monoclinic Ba₂Ag₂HfSe₅ [No. 12], n-type carriers | HSE06+SOC | highest power factor normalised by the relaxation time at 300 K 5.6 ×10¹⁰ W/(m K² s) | highest power factor normalised by the relaxation time at 600 K 14 ×10¹⁰ W/(m K² s) | highest power factor normalised by the relaxation time at 900 K 22 ×10¹⁰ W/(m K² s)
monoclinic Ag₂HgGeTe₃Se [No. 8], hole carriers | HSE06+SOC | maximum PF/τ at 300 K with a Seebeck coefficient of at least 100 μV/K in magnitude 3.2 ×10¹⁰ W/(m K² s) | maximum PF/τ at 600 K with a Seebeck coefficient of at least 100 μV/K in magnitude 18 ×10¹⁰ W/(m K² s)
BaSrHfSnO6 [F-43m], electrons | HSE06+SOC | maximum PF/τ at 600 K with a Seebeck coefficient of at least 100 μV/K in magnitude 6.7 ×10¹⁰ W/(m K² s) | maximum PF/τ at 900 K with a Seebeck coefficient of at least 100 μV/K in magnitude 16 ×10¹⁰ W/(m K² s)
triclinic Rb₂UO₂Cl₄·2H₂O [No. 2], n-type carriers | r²SCAN+SOC (remark: The electrons are so heavy that they may hop rather than move in bands, which the calculation assumes) | highest power factor normalised by the relaxation time at 300 K 0.20 ×10¹⁰ W/(m K² s) | highest power factor normalised by the relaxation time at 600 K 0.11 ×10¹⁰ W/(m K² s) | highest power factor normalised by the relaxation time at 900 K 0.080 ×10¹⁰ W/(m K² s)
tetragonal La₂Ag₂O₂TeSe [No. 99], hole carriers | r²SCAN+SOC | highest power factor normalised by the relaxation time at 300 K 5.2 ×10¹⁰ W/(m K² s) | highest power factor normalised by the relaxation time at 600 K 20 ×10¹⁰ W/(m K² s) | highest power factor normalised by the relaxation time at 900 K 36 ×10¹⁰ W/(m K² s)
Ca4PNSe [Cmcm], holes | HSE06+SOC | maximum PF/τ at 600 K with a Seebeck coefficient of at least 100 μV/K in magnitude 20 ×10¹⁰ W/(m K² s)
ZnInON [Pmc21], electrons | r²SCAN+SOC (remark: The undoped crystal's own electrons and holes change the coefficient by 10 μV/K or more up to 10¹⁸ per cm³ at 600 K and up to 10¹⁹ at 900 K, and the second set's often at heavier doping and lower temperature too. Those values hang on the gap, and on giving electrons and holes the same relaxation time. r2SCAN usually makes a gap too narrow. HSE06 gives these bands a gap of 1.10 eV) | maximum PF/τ at 600 K with a Seebeck coefficient of at least 100 μV/K in magnitude 2.5 ×10¹⁰ W/(m K² s) | maximum PF/τ at 900 K with a Seebeck coefficient of at least 100 μV/K in magnitude 4.7 ×10¹⁰ W/(m K² s)
hexagonal Li₃As [No. 194], hole carriers | r²SCAN+SOC (remark: The undoped crystal's own electrons and holes change the coefficient by 10 μV/K or more up to 10¹⁸ per cm³ at 900 K, and the second set's often at heavier doping and lower temperature too. Those values hang on the gap, and on giving electrons and holes the same relaxation time. r2SCAN usually makes a gap too narrow. HSE06 gives these bands a gap of 1.08 eV) | highest power factor normalised by the relaxation time at 300 K 7.5 ×10¹⁰ W/(m K² s) | highest power factor normalised by the relaxation time at 600 K 24 ×10¹⁰ W/(m K² s) | highest power factor normalised by the relaxation time at 900 K 46 ×10¹⁰ W/(m K² s)
trigonal Rb₂PtF₆ [No. 164], n-type carriers | r²SCAN+SOC (remark: The electrons are so heavy that they may hop rather than move in bands, which the calculation assumes) | highest power factor normalised by the relaxation time at 300 K 17 ×10¹⁰ W/(m K² s) | highest power factor normalised by the relaxation time at 600 K 15 ×10¹⁰ W/(m K² s) | highest power factor normalised by the relaxation time at 900 K 13 ×10¹⁰ W/(m K² s)
half-Heusler YPdBi, hole carriers | HSE06+SOC | maximum PF/τ at 600 K with a Seebeck coefficient of at least 100 μV/K in magnitude 8.9 ×10¹⁰ W/(m K² s) | maximum PF/τ at 900 K with a Seebeck coefficient of at least 100 μV/K in magnitude 15 ×10¹⁰ W/(m K² s)
ZnSe, hole carriers | HSE06+SOC | highest power factor normalised by the relaxation time at 300 K 6.7 ×10¹⁰ W/(m K² s) | highest power factor normalised by the relaxation time at 600 K 25 ×10¹⁰ W/(m K² s) | highest power factor normalised by the relaxation time at 900 K 52 ×10¹⁰ W/(m K² s)
Ba3Sc2S6 [I4/mmm], holes | r²SCAN+SOC | highest power factor normalised by the relaxation time at 300 K 4.7 ×10¹⁰ W/(m K² s) | highest power factor normalised by the relaxation time at 600 K 11 ×10¹⁰ W/(m K² s) | highest power factor normalised by the relaxation time at 900 K 21 ×10¹⁰ W/(m K² s)
tetragonal LaCuOSe [No. 129], hole carriers | r²SCAN+SOC | highest power factor normalised by the relaxation time at 300 K 8.0 ×10¹⁰ W/(m K² s) | highest power factor normalised by the relaxation time at 600 K 21 ×10¹⁰ W/(m K² s) | highest power factor normalised by the relaxation time at 900 K 31 ×10¹⁰ W/(m K² s)
monoclinic Li₂In₂GeS₆ [No. 9], n-type carriers | r²SCAN+SOC | highest power factor normalised by the relaxation time at 300 K 2.7 ×10¹⁰ W/(m K² s) | highest power factor normalised by the relaxation time at 600 K 7.6 ×10¹⁰ W/(m K² s) | highest power factor normalised by the relaxation time at 900 K 13 ×10¹⁰ W/(m K² s)
rhombohedral AgZnF₃ [No. 167], n-type carriers | HSE06+SOC | highest power factor normalised by the relaxation time at 300 K 2.8 ×10¹⁰ W/(m K² s) | highest power factor normalised by the relaxation time at 600 K 7.8 ×10¹⁰ W/(m K² s) | highest power factor normalised by the relaxation time at 900 K 14 ×10¹⁰ W/(m K² s)
hexagonal Mg₈ZnN₆ [No. 193], hole carriers | r²SCAN+SOC | highest power factor normalised by the relaxation time at 300 K 19 ×10¹⁰ W/(m K² s) | highest power factor normalised by the relaxation time at 600 K 36 ×10¹⁰ W/(m K² s) | highest power factor normalised by the relaxation time at 900 K 48 ×10¹⁰ W/(m K² s)